Crystal, Symmetry, Case, measured, Functional, Remark, Result
B2 ZnRh, -, -, -, DFT-r2SCAN, -, enthalpy of formation -0.44 eV/atom
LaSiBO5, P31, Ge on B's site, -, DD-RSH-CAM, -, charge-state transition level (+/−) referenced to the VBM 5.27 eV; charge-state transition level (+/−) under the CBM 3.90 eV
lutetium pyrosilicate (Lu2Si2O7), Fd-3m, at the lattice parameters of Sc2Si2O7, Lu2Si2O7 (C2/m): refractive index = 1.74 (Ce-doped), HSE06+BSE, doubtful, electron–hole binding energy of the lowest direct excitonic state 1.205 eV; lowest bright exciton energy 6.227 eV; refractive index at 589 nm including excitonic effects 1.994
Ti4C2AsP, P-6m2, "(11-20) surface, 6.3 Å film", -, DFT (LDA), -, theoretical bandgap energy 0.00 eV
ZrHf3O8, P-4m2, -0.75% biaxial strain parallel to (100), -, PET-MAD-S 1.6+D3(BJ) (machine-learned potential), -, atomic volume 11.0 Å³/atom
MgB2C2, Cmce, -, -, HSE06 + spin-orbit coupling, -, "thermopower S (undoped, T = 900 K) -12 uV/K"
BaH2I, Fmmm, -, -, r2SCAN+rVV10, -, size of the I NMR quadrupolar coupling CQ 85.2 MHz; highest I NQR frequency 25.4 MHz
Sc3SiN, Pm-3m, -, -, DFT-r2SCAN, -, unscreened Drude plasma energy 4.10 eV; ħω of the lowest plasmon 14.48 eV; LSPR quality factor −ε′/ε″ (λ = 633 nm) 0.21; solar absorptivity of the opaque material 52 %; VLT (10 nm film) 50 %; interband ε2 averaged over 800–2500 nm 16
Zn2SrO3, Immm, temp. 300 K, -, DFT-r2SCAN, -, frequency at which the normalised accumulated lattice thermal conductivity reaches 50% 72 cm^-1; frequency at which the normalised accumulated lattice thermal conductivity reaches 90% 253 cm^-1
SrCuAgGeS3Se, P1, -, -, HISS, doubtful: this method may have relaxed the cell to another structure than the given one, lowest ω_opt(Γ) (< 0 if imaginary) 34.45 cm^-1
PaK2I8, C2/m, -, -, r2SCAN+rVV10, -, mean Bader basin volume V_Bader of K 23.3 Å³; mean Bader basin volume V_Bader of Pa 20.9 Å³; mean Bader basin volume V_Bader of I 52.7 Å³
NbSbO4, Pna21, antisite niobium on the antimony sublattice, -, r2SCAN with HSE06 band edges, further charges may be stable, "E_ZPL (hole capture, initial charge +1) 2.62 eV; E_rel (h⁺ capture at q = +1) 0.69 eV; mean phonon energy ħω for hole capture at q = +1 70 meV; lower bound on the electron–phonon coupling strength (Huang–Rhys S) for hole capture at defect charge +1 9.9; classical NMP hole-capture barrier (initial charge state +1) 1.33 eV; PL band maximum ħω_max for radiative capture of a VBM hole in charge state +1 1.92 eV"
LiCuScF6, P42nm, -, -, r2SCAN+U, -, formation energy relative to the convex hull 22 meV per atom; ρ_calc 3.70 g cm⁻³
D03 Fe3Ge(1 1 0) surface, -, -, -, DFT-r2SCAN, -, work function φ 4.62 eV
W2Bi2O9, Pbcn, -, -, DFT-r2SCAN, -, percent expansion of the a axis for 1% volume expansion 0.28; per cent change in b-axis length for a unit-cell volume change of 1 per cent 0.29; percent change in lattice parameter c per 1% change in volume 0.43
Ga5Ir3, P-4n2, -, -, DFT-r2SCAN, -, Fermi-level DOS projected onto Ir 5d orbitals (per eV per Ir atom) 0.12; Fermi-level DOS projected onto Ga 4s orbitals (per eV per Ga atom) 0.007; Fermi-level DOS projected onto Ga 4p orbitals (per eV per Ga atom) 0.026
Ba2CePtO6, Fm-3m, "(110) surface, ending in 2 O over Ba2CePtO2", -, DFT-r2SCAN, -, surface energy per unit area 1.71 J/m²
In4IrY, Cmcm, -, -, DFT-r2SCAN, -, color coordinate L* 81; CIE 1976 a* coordinate -1; color parameter b* 0.00; chroma C* 1
Sr2PO3N, Pnma, "chlorine dopant on an oxygen site, 8d site (0.23, 0.53, 0.33), growth conditions most favorable to the defect", -, r2SCAN with HSE06 band edges, further charges may be stable, midgap formation energy 3.37 eV
CBBF (CsBe2(BO3)F2), R32, -, -, DFT-r2SCAN, -, "root mean square atomic displacement (O, ∥ c, 298 K) 0.161 angstrom; rms displacement of O perpendicular to c at 298 K 0.065 angstrom; root mean square atomic displacement (F, ∥ c, 298 K) 0.122 angstrom; rms displacement of F perpendicular to c at 298 K 0.159 angstrom"
IrEuGe3, I4mm, -, -, optB88-vdW, -, enthalpy of formation -0.61 eV/atom
In2Ti3Hf3, Immm, -, -, DFT-r2SCAN, -, Hf 5d orbital occupancy per atom 3.1; EF-referenced center of mass of the occupied Hf 5d partial DOS -1.63 eV; Ti 3d orbital occupancy per atom 2.8; EF-referenced center of mass of the occupied Ti 3d partial DOS -1.26 eV; In 5s orbital occupancy per atom 1.1; EF-referenced center of mass of the occupied In 5s partial DOS -6.20 eV
UCs2O2Se2, C2/m, temp. 300 K, -, r2SCAN+rVV10, -, frequency at which the normalised accumulated lattice thermal conductivity reaches 50% 35 cm^-1; frequency at which the normalised accumulated lattice thermal conductivity reaches 90% 153 cm^-1
WNa3O4Cl, P4/nmm, temp. 300 K, -, DFT-r2SCAN, -, 3rd-order/2nd-order force ratio in percent for thermal displacements with classical statistics 17